Computed values

Ra2BiSb3O12 (space group C2) / OFR2 (remark: doubtful: it includes the strain energy of another functional's geometry) / energy relative to the composition-weighted average of RaBi2O6 and RaSb2O6 in their P-31m forms 2.330 meV/atom